First-principles data

At the r2SCAN+rVV10 level, C12H13BrO3 (P21, #4) shows an electron DOS mass mde of 10 m_e, an effective DOS Nc (T = 300 K) of 7.9e+20 cm⁻³, a gap to the next-higher conduction band of 0.00 eV, an effective mass (holes) of 10 m_e, a mh* (DOS) of 15 m_e and an effective density of states at the valence band edge at 300 K of 1.4e+21 cm⁻³.
At the r2SCAN+U level, Th2S3-type Ti2O3 (Pnma, #62) shows an electron DOS mass mde of 5.0 m_e, an effective DOS Nc (T = 300 K) of 2.8e+20 cm⁻³, a ΔE to next CB (same spin) of 0.00 eV, an effective mass (holes) of 3.7 m_e, a mh* (DOS) of 3.8 m_e and an effective density of states at the valence band edge at 300 K of 1.9e+20 cm⁻³.
At the r2SCAN+rVV10 level, Sr2EuAsCl3 (P4/mmm, #123) shows an electron DOS mass mde of 0.89 m_e, an effective DOS Nc (T = 300 K) of 2.1e+19 cm⁻³, a ΔE to next CB (same spin) of 0.00 eV, an effective mass (holes) of 16 m_e, a mh* (DOS) of 6.4 m_e and an effective density of states at the valence band edge at 300 K of 4e+20 cm⁻³.
At the r2SCAN meta-GGA level, AcCuSbH (P3m1, #156) shows an electron DOS mass mde of 0.24 m_e, an effective DOS Nc (T = 300 K) of 3e+18 cm⁻³, a gap to the next-higher conduction band of 2.12 eV, an effective mass (holes) of 0.21 m_e, a mh* (DOS) of 0.40 m_e and an effective density of states at the valence band edge at 300 K of 6.4e+18 cm⁻³.